Formula  Symmetry  Functional  Result
MgIn4N5  I-4  r²SCAN+rVV10  shear modulus G 40 GPa; modulus of elasticity in tension 110 GPa
Sc4MgRh3  P4/mmm  r2SCAN  shear modulus G 34.9 GPa; modulus of elasticity in tension 94.8 GPa; Poisson's ratio ν 0.36; theoretical density 6.01 g/cm3; bulk modulus (K) 113 GPa; elastic anisotropy (universal index) 0.76
RuIrTe4  P2_1/c  r2SCAN  shear modulus G 75 GPa; modulus of elasticity in tension 186 GPa
LaCoGa6  P4/mmm  r2SCAN  shear modulus G 43.4 GPa; modulus of elasticity in tension 113 GPa; Poisson's ratio ν 0.30; theoretical density 7.15 g/cm3; bulk modulus (K) 92.4 GPa; elastic anisotropy (universal index) 0.07
Y3Co2Ge3  Cmcm  r2SCAN  shear modulus G 66.4 GPa; modulus of elasticity in tension 163 GPa; Poisson's ratio ν 0.22; theoretical density 6.54 g/cm3; bulk modulus (K) 97.5 GPa; elastic anisotropy (universal index) 0.09
Sc3As  Cmcm  r2SCAN  shear modulus G 48.4 GPa; modulus of elasticity in tension 120 GPa; Poisson's ratio ν 0.24; theoretical density 4.04 g/cm3; bulk modulus (K) 75.9 GPa; elastic anisotropy (universal index) 0.19
Sr2V2O7  C2/m  r2SCAN  shear modulus G 22.8 GPa; modulus of elasticity in tension 61.3 GPa; Poisson's ratio ν 0.34; theoretical density 3.57 g/cm3; bulk modulus (K) 61.1 GPa; elastic anisotropy (universal index) 4.9
HfZrSn  P-62m  r2SCAN  shear modulus G 57.7 GPa; modulus of elasticity in tension 149 GPa; Poisson's ratio ν 0.29; theoretical density 9.52 g/cm3; bulk modulus (K) 117 GPa; elastic anisotropy (universal index) 0.35
Sr3LaFe4O12  Im-3m  r²SCAN+U  shear modulus G 99.1 GPa; modulus of elasticity in tension 250 GPa; Poisson's ratio ν 0.26; theoretical density 5.85 g/cm3; bulk modulus (K) 173 GPa; elastic anisotropy (universal index) 0.07
Ba2LaMg9  R-3m  r2SCAN  shear modulus G 12.8 GPa; modulus of elasticity in tension 33.5 GPa; Poisson's ratio ν 0.31; theoretical density 2.91 g/cm3; bulk modulus (K) 28.9 GPa; elastic anisotropy (universal index) 0.22
Y3Pd7Ge4  C2/m  r2SCAN  shear modulus G 48.2 GPa; modulus of elasticity in tension 129 GPa; Poisson's ratio ν 0.33; theoretical density 8.71 g/cm3; bulk modulus (K) 128 GPa; elastic anisotropy (universal index) 0.32
KNa2YBr6  R3  r²SCAN+rVV10  shear modulus G 7 GPa; modulus of elasticity in tension 18 GPa